sodium bismuth titanate (space group #107) was studied in DFT (r2SCAN), where its m*_DOS,e equals 3.38 m0, its hole DOS mass equals 4.15 m0, its minimum energy separation to the next conduction band for states near the CBM equals 0.06 eV, its smallest principal value of the conduction-band effective mass tensor equals 0.78 m0, its magnitude of the exchange splitting of the conduction band edge equals 0.00 eV and its CB to CB+1 separation ΔE at the CBM k-point equals 1.35 eV.
Within r²SCAN, without spin-orbit coupling, at 300 K, CGe4O6 (space group #216) is found to have a m*_DOS,e of 0.38 m0 and a hole DOS mass of 16.19 m0.
Within r²SCAN+U+rVV10, without spin-orbit coupling, at 300 K, bismuth chromite (space group #62) is found to have a m*_DOS,e of 0.69 m0 and a hole DOS mass of 1.69 m0.